Computed values

C11H15N5O3S [P21]; r2SCAN+rVV10; energy above hull 221 meV/atom; cohesive energy 4.66 eV/atom; density 1.61 g/cm³
KSrPuBr6 [P-31c]; r2SCAN+rVV10; electron density of states mass 17 m_e; effective density of conduction states at 300 K 1.7e+21 per cm³; distance to the next conduction band of its spin 0.00 eV; distance to the conduction bottom of the other spin 1.68 eV; hole density of states mass 22 m_e; effective density of valence states at 300 K 2.7e+21 per cm³
Sc<sub>2</sub>Pt<sub>2</sub>GeSi<sub>3</sub> [Cm, #8]; DFT-r2SCAN; colour CIELAB (L*) 78; colour CIELAB (a*) 0.00; colour CIELAB (b*) 0.00; colour CIELAB (C*) 0.00
CaTiO<sub>3</sub> [P4mm, #99]; DFT-r2SCAN; electrons per atom (filled shells, Ti 3d) 2.0; band centre from the valence band top (filled shells, Ti 3d) -3.37 eV; electrons per atom (filled shells, O 2p) 5.1; band centre from the valence band top (filled shells, O 2p) -2.36 eV
MgZn<sub>3</sub>F<sub>8</sub> [Cm, #8]; DFT-r2SCAN; isochoric specific heat at 298 K 0.685 J/(g K)
Mg<sub>6</sub>SnO<sub>8</sub> [Fm-3m, #225], native O interstitial (O<sub>i</sub>), at the allowed chemical potentials that minimize its formation energy; r2SCAN with HSE06 band edges (remark: further charges may be stable; The perfect crystal gains by a distortion that a defect or a carrier set off in another calculation, so it is probably unstable at 0 K, and these numbers are for the undistorted form); formation energy with Fermi level at valence band top (charge 0) 3.05 eV; formation energy with Fermi level at valence band top (charge -1) 7.13 eV; formation energy with Fermi level at valence band top (charge -2) 11.96 eV
NbS<sub>2</sub> [R-3m, #166]; r2SCAN+rVV10; reflectance (450 nm) 20 %; reflectance (550 nm) 36 %; reflectance (633 nm) 44 %; reflectance (650 nm) 46 %
monoclinic Rb<sub>2</sub>KYF<sub>6</sub>, CB electrons; HSE06 + SOC; Seebeck coefficient at 900 K (doping 1e+18 per cm³) -556 μV/K; Seebeck coefficient at 900 K (doping 1e+19 per cm³) -359 μV/K; Seebeck coefficient at 900 K (doping 1e+20 per cm³) -174 μV/K
V<sub>4</sub>InSnC<sub>2</sub> [P-6m2, #187]; DFT-r2SCAN (remark: metallic, and in good metals electrons carry most of the heat); bulk over shear modulus 1.55; longitudinal sound speed 6.17 km/s; transverse sound speed 3.63 km/s; mean sound speed 4.02 km/s; Debye temperature 505 K; minimum lattice thermal conductivity 1.3 W/(m K)
α-TiNI [Pmmn, #59], N vacancy (VN); DFT-HSE06 (remark: further charges may be stable); transition level above valence band (+3/+2) 0.35 eV; transition level below conduction band (+3/+2) 0.19 eV; transition level above valence band (+2/+1) 0.43 eV; transition level below conduction band (+2/+1) 0.12 eV; transition level above valence band (+1/0) 0.55 eV; transition level below conduction band (+1/0) 0.00 eV
Au4Cu [I4/mmm]; DFT-PBEsol; energy of formation -0.03 eV per atom
BaRhO3 [P63/mmc]; DFT-r2SCAN; field gradient Vzz (Ba) 9.14 ×10²¹ V/m²; field gradient's asymmetry (Ba) 0.00; quadrupole coupling size (Ba) 52.2 MHz; highest NQR line (Ba) 26.1 MHz; field gradient Vzz (Rh) 12.6 ×10²¹ V/m²; field gradient's asymmetry (Rh) 0.00
HfZnAl [Imma, #74]; DFT-r2SCAN; bulk modulus 126 GPa
RbAgAuCl<sub>6</sub> [P1, #1]; r2SCAN+rVV10; sizes of spin moments (with spin-orbit coupling, Ag) 0.35 μB
Ca<sub>10</sub>V<sub>6</sub>O<sub>25</sub> [P-6, #174]; DFT-r2SCAN; strongest infrared line 826 cm-1; strongest infrared line's intensity 8158 km/mol; total infrared intensity 28484 km/mol; highest polar longitudinal frequency 934 cm-1
(H<sub>3</sub>O)LiSO<sub>4</sub> [Pna2<sub>1</sub>, #33], native O interstitial (O<sub>i</sub>); r2SCAN with HSE06 band edges; unpaired electrons (charge +2) 0.00; unpaired electrons (charge +1) 1; unpaired electrons (charge 0) 0.00; unpaired electrons (charge -1) 1; unpaired electrons (charge -2) 0.00